First-principles data

We ran PBEsol on B2 CaCd (space group Pm-3m) and found that its bulk elastic modulus is 36 GPa.
When unstrained SiC (β, F-43m) is measured, the bulk modulus is 220 GPa. We ran PBEsol on 3C-silicon carbide (space group F4̄3m) (+2% uniaxial strain along [110]) and found that its bulk elastic modulus is 210 GPa.
When Ga₂Al₂Sb₃As (space group R3m) is calculated with PBE, the bulk elastic modulus is 50 GPa.
Experiment gives unstrained Sn (Fd-3m) a bulk modulus of 42.5 GPa (semiconducting form). We ran PBEsol on alpha-tin (-1% biaxial strain in the (001) plane) and found that its bulk elastic modulus is 45 GPa.
When AgAu₂I₃ (space group Cmc2₁) is calculated with r²SCAN+rVV10, the bulk elastic modulus is 18 GPa.
We ran PBEsol on GaAlP₂ (space group P4̄m2) (+2.4% biaxial strain in the (110) plane) and found that its bulk elastic modulus is 78 GPa.
We ran r2SCAN on LiTaFe₂H₆ (space group Fm3̄m) (no spin) and found that its bulk elastic modulus is 174 GPa.
We ran r2SCAN on V₄TcAs₄ (space group I4/m) and found that its bulk elastic modulus is 127 GPa.
When RbBeSb (space group C2/m) is calculated with r²SCAN+rVV10, the bulk elastic modulus is 23 GPa.
When NaSnN (space group P6₃mc) is calculated with PBEsol, the bulk elastic modulus is 58 GPa.
Measurements on GaP (F-43m) find a bulk modulus of 88.7 GPa (zincblende). We ran PBEsol on zinc-blende gallium phosphide and found that its bulk elastic modulus is 85 GPa.
When RbFe₃Ni₂As₂ (space group R3̄m) is calculated with r2SCAN, the bulk elastic modulus is 66 GPa.
We ran PBEsol on GaAl₂N₃ (space group P3m1) (-1% biaxial strain in the (0001) plane) and found that its bulk elastic modulus is 211 GPa.
When Ti₄CN₃ (space group P4/mmm) is calculated with r2SCAN, the bulk elastic modulus is 288 GPa.
Measurements on KF (Fm-3m) find a bulk modulus of 31.6 GPa (NaCl structure, 298 K, from single-crystal elastic constants). When rock-salt potassium fluoride is calculated with LDA, the bulk elastic modulus is 44 GPa.
When BaMgH₂F₂ (space group Cmc2₁) is calculated with r²SCAN+rVV10, the bulk elastic modulus is 48 GPa.